| Formula | Symmetry | System | measured | Theory | Remark | Result |
|---|---|---|---|---|---|---|
| Rb2LiPS4 | P-1, no. 2 | - | - | r2SCAN+rVV10 | - | shortest P–S bond length 2.03 Å; shortest Li–S bond length 2.40 Å; shortest Rb–S bond length 3.23 Å |
| ordered InSe2.5S0.5 | P1, no. 1 | ε_[001] = +1%, uniaxial | - | HSE06+D3(BJ) | - | mean atomic volume 27 Å³/atom |
| V4Cr3 | R-3m, no. 166 | - | - | DFT (r2SCAN) | - | worst-axis ρ_0λ 9.59 ×10⁻¹⁶ Ω m² |
| Sc2Ir2O7 | Fd-3m, no. 227 | - | - | DFT (r2SCAN) | - | Ir-projected spin moment magnitude from a calculation with spin-orbit coupling 0.35 Bohr magnetons; net spin magnetic moment including spin–orbit interaction 1.42 μB per formula unit |
| Ag2TaSbO6 | P23, no. 195 | - | - | r2SCAN+rVV10 | - | total magnetic moment per atom 0.0 μB per atom |
| K2SnAsH | P21/m, no. 11 | - | - | r2SCAN+rVV10 | - | electron effective mass along b 0.11 m_e; electron effective mass along an axis tilted 6 degrees from [10−1] 0.25 m_e; electron effective mass at 22° from the normal to the bc plane 1.8 m_e |
| AlB2-type CrB2 | P6/mmm, no. 191 | - | c = 3.066 Å (AlB2 type) | DFT (PBEsol) | doubtful | unit-cell parameter c 2.931 Å |
| Mg5ZrPd6 | Immm, no. 71 | - | - | DFT (r2SCAN) | - | stiffness matrix element C44 57.4 GPa; stiffness matrix element C55 11.7 GPa; stiffness matrix element C66 51.9 GPa |